First-principles data

Compound  Symmetry  Functional  Result
RbMnTiS$_{3}$  P$\bar{1}$, no. 2  r2SCAN  electron effective mass for density of states calculations 3.2 m0; N$_{C}$ (300 K) 1.5e+20 cm^-3; energy distance to the next-lowest conduction band with the same spin orientation 0.13 eV; energy separation to the opposite-spin conduction band minimum 0.02 eV; m$_{h}$* 7.6 m0; m*$_{DOS}$,h 7.3 m0
MgCrO$_{4}$ (magnesium chromate)  Cmcm, no. 63  r2SCAN  electron effective mass for density of states calculations 3.4 m0; N$_{C}$ (300 K) 1.6e+20 cm^-3; gap to the next-higher conduction band 0.17 eV; m$_{h}$* 2.3 m0; m*$_{DOS}$,h 2.8 m0; effective density of states in the valence band at room temperature 1.2e+20 cm^-3